Calculated properties

When ReO3Cl [Immm] is calculated with r2SCAN+rVV10, the crystallographic density Dx is 5.12 g/cc, the energy relative to competing phases is 47 meV per atom and the crystal binding energy relative to isolated atoms is 4.99 eV/atom. We ran r2SCAN on CdO [Fm-3m] and found that its crystallographic density Dx is 8.18 g/cc, its energy relative to competing phases is -339 meV per atom and its crystal binding energy relative to isolated atoms is 3.21 eV/atom. As measured, it has a density of 8.238 g/cm³ (monteponite, calculated from X-ray cell) and a cohesive energy of 147.5 kcal/mol. When P4S13 [P1] is calculated with r2SCAN+D4, the crystallographic density Dx is 1.77 g/cc and the energy relative to competing phases is 103 meV per atom. We ran r2SCAN+rVV10 on Mn5As2Se2 [P3m1] and found that its crystallographic density Dx is 4.81 g/cc and its crystal binding energy relative to isolated atoms is 3.79 eV/atom.